{"compound": "orthorhombic Cd4Ho", "space_group": "Imma, orthorhombic", "method": "DFT (r2SCAN)", "unit cell volume [Å³]": 458.0, "number of atoms in the cell": 20, "volume per atom [Å³]": 22.90}
{"compound": "LiMgHgF6", "space_group": "C2/c", "method": "DFT (r2SCAN)", "unit-cell volume [Å³]": 426.6, "number of formula units Z": 4, "volume per atom [Å³]": 11.85}
{"compound": "trigonal CGeSiSn", "space_group": "P3m1, trigonal", "method": "DFT (PBE)", "unit cell volume [Å³]": 76.03, "number of atoms in the cell": 4}
{"compound": "orthorhombic Al2CuGaLa", "space_group": "Imm2, orthorhombic", "method": "DFT (r2SCAN)", "volume of the unit cell (10 atoms) [Å³]": 193.8}
{"compound": "orthorhombic B6MoTi3", "space_group": "Amm2, orthorhombic", "method": "DFT (r2SCAN)", "volume of the conventional unit cell [Å³]": 184.2, "number of formula units Z": 2, "volume per atom [Å³]": 9.210}
{"compound": "tetragonal BrClRb2", "space_group": "P4/mmm, tetragonal", "method": "r2SCANh", "unit cell volume [Å³]": 155.5, "number of atoms in the cell": 4}
{"compound": "CoAg3Cu2", "space_group": "C2/m", "method": "MACE-MPA-0 (machine-learned potential)", "conventional cell volume (Z = 2) [Å³]": 179.8}
{"compound": "monoclinic B4Co3Mn", "space_group": "P21/m, monoclinic", "method": "DFT (r2SCAN)", "unit cell volume [Å³]": 124.8, "number of atoms in the cell": 16}
{"compound": "rutile GeO2", "space_group": "P42/mnm, tetragonal", "method": "DFT (PBEsol)", "unit cell volume (6 atoms) [Å³]": 56.55, "volume per atom [Å³]": 9.425}
{"compound": "monoclinic As2EuGa2", "space_group": "P2/m, monoclinic", "method": "PBE+U", "volume of the unit cell (Z = 4) [Å³]": 496.2, "volume per atom [Å³]": 24.81}
{"compound": "trigonal Ge3Si5", "space_group": "P3m1, trigonal", "method": "CHGNet 0.3.0 (machine-learned potential)", "unit cell volume [Å³]": 173.1, "number of formula units Z": 1}
{"compound": "tetragonal SeTeZn2", "space_group": "P-4m2, tetragonal", "method": "Stillinger-Weber (force field)", "cell volume [Å³]": 102.6, "number of atoms in the cell": 4}
{"compound": "orthorhombic MnMoV6", "space_group": "Cmmm, orthorhombic", "method": "DFT (r2SCAN)", "unit cell volume [Å³]": 210.2, "number of atoms in the cell": 16, "volume per atom [Å³]": 13.14}
{"compound": "tetragonal GeMgV", "space_group": "P4/nmm, tetragonal", "method": "DFT (r2SCAN)", "cell volume [Å³]": 99.67, "number of formula units Z": 2}
{"compound": "La4O", "space_group": "Pm-3m", "method": "DFT (PBEsol)", "unit cell volume (5 atoms) [Å³]": 132.5}
{"compound": "rhombohedral CCl3I", "space_group": "R3m, rhombohedral", "method": "rev-vdW-DF2", "unit cell volume (hexagonal axes, 15 atoms) [Å³]": 463.6}